## tetragonal CsReF$_{8}$ (cesium octafluororhenate(VII)) in P4/nmm
DFT (r2SCAN) results
C$_{V}$,m at 50 K: 75 J/(mol K)
C$_{V}$,m at 100 K: 102 J/(mol K)
C$_{V}$,m at 200 K: 161 J/(mol K)
C$_{V}$,m at 298 K: 197 J/(mol K)
C$_{V}$,m at 600 K: 234 J/(mol K)
C$_{V}$,m at 1000 K: 243 J/(mol K)

## stannite copper manganese tin sulfide (Cu2MnSnS4)
DFT (r2SCAN) results
C$_{V}$,m at 50 K: 58.4 J/(mol K)
C$_{V}$,m at 100 K: 112.0 J/(mol K)
C$_{V}$,m at 200 K: 165.6 J/(mol K)
C$_{V}$,m at 298 K: 182.4 J/(mol K)
C$_{V}$,m at 600 K: 195.2 J/(mol K)
C$_{V}$,m at 1000 K: 197.6 J/(mol K)

## orthorhombic Ru$_{7}$IrO$_{16}$ in Immm
DFT (r2SCAN) results
C$_{V}$,m at 50 K: 31 J/(mol K)
C$_{V}$,m at 100 K: 127 J/(mol K)
C$_{V}$,m at 200 K: 312 J/(mol K)
C$_{V}$,m at 298 K: 425 J/(mol K)
C$_{V}$,m at 600 K: 545 J/(mol K)
C$_{V}$,m at 1000 K: 578 J/(mol K)

## SrMn2Sb2 in P-3m1
r²SCAN+rVV10 results
C$_{V}$,m at 50 K: 51.5 J/(mol K)
C$_{V}$,m at 100 K: 93.5 J/(mol K)
C$_{V}$,m at 200 K: 115.5 J/(mol K)
C$_{V}$,m at 298 K: 120.5 J/(mol K)
C$_{V}$,m at 600 K: 123.5 J/(mol K)
C$_{V}$,m at 1000 K: 124.5 J/(mol K)

## rhombohedral MgZnO$_{2}$ in R$\bar{3}$m
DFT (r2SCAN) results
C$_{V}$,m at 50 K: 7.2 J/(mol K)
C$_{V}$,m at 100 K: 28.0 J/(mol K)
C$_{V}$,m at 200 K: 62.8 J/(mol K)
C$_{V}$,m at 298 K: 79.2 J/(mol K)
C$_{V}$,m at 600 K: 94.0 J/(mol K)
C$_{V}$,m at 1000 K: 97.6 J/(mol K)

## YSc3O6 in Ia-3
DFT (r2SCAN) results
C$_{V}$,m at 50 K: 15 J/(mol K)
C$_{V}$,m at 100 K: 63 J/(mol K)
C$_{V}$,m at 200 K: 149 J/(mol K)
C$_{V}$,m at 298 K: 192 J/(mol K)
C$_{V}$,m at 600 K: 233 J/(mol K)
C$_{V}$,m at 1000 K: 243 J/(mol K)

## hexagonal K$_{6}$InTe$_{4}$Cl in P6$_{3}$mc
r²SCAN+rVV10 results
C$_{V}$,m at 50 K: 166 J/(mol K)
C$_{V}$,m at 100 K: 250 J/(mol K)
C$_{V}$,m at 200 K: 286 J/(mol K)
C$_{V}$,m at 298 K: 293 J/(mol K)
C$_{V}$,m at 600 K: 298 J/(mol K)
C$_{V}$,m at 1000 K: 299 J/(mol K)

## monoclinic NaSr$_{2}$AlP$_{3}$ in C2/m
DFT (r2SCAN) results
C$_{V}$,m at 50 K: 45.5 J/(mol K)
C$_{V}$,m at 100 K: 100.1 J/(mol K)
C$_{V}$,m at 200 K: 144.9 J/(mol K)
C$_{V}$,m at 298 K: 159.6 J/(mol K)
C$_{V}$,m at 600 K: 170.8 J/(mol K)
C$_{V}$,m at 1000 K: 172.9 J/(mol K)

## Ba3V2S7 in P63
r²SCAN+rVV10 results
C$_{V}$,m at 50 K: 89 J/(mol K)
C$_{V}$,m at 100 K: 176 J/(mol K)
C$_{V}$,m at 200 K: 250 J/(mol K)
C$_{V}$,m at 298 K: 274 J/(mol K)
C$_{V}$,m at 600 K: 292 J/(mol K)
C$_{V}$,m at 1000 K: 296 J/(mol K)

## distorted antiperovskite Ca$_{3}$AsN
DFT (r2SCAN) results
C$_{V}$,m at 50 K: 30.5 J/(mol K)
C$_{V}$,m at 100 K: 67.0 J/(mol K)
C$_{V}$,m at 200 K: 100.0 J/(mol K)
C$_{V}$,m at 298 K: 112.0 J/(mol K)
C$_{V}$,m at 600 K: 121.0 J/(mol K)
C$_{V}$,m at 1000 K: 123.5 J/(mol K)

## NdCrOSe2 in C2/m
DFT (r2SCAN) results
C$_{V}$,m at 50 K: 28.5 J/(mol K)
C$_{V}$,m at 100 K: 67.0 J/(mol K)
C$_{V}$,m at 200 K: 100.5 J/(mol K)
C$_{V}$,m at 298 K: 112.0 J/(mol K)
C$_{V}$,m at 600 K: 121.5 J/(mol K)
C$_{V}$,m at 1000 K: 123.5 J/(mol K)

## orthorhombic RbAsO$_{2}$ (rubidium metaarsenite) in Pbcm
DFT (r2SCAN) results
C$_{V}$,m at 50 K: 30.0 J/(mol K)
C$_{V}$,m at 100 K: 51.6 J/(mol K)
C$_{V}$,m at 200 K: 72.4 J/(mol K)
C$_{V}$,m at 298 K: 82.8 J/(mol K)
C$_{V}$,m at 600 K: 94.0 J/(mol K)
C$_{V}$,m at 1000 K: 97.6 J/(mol K)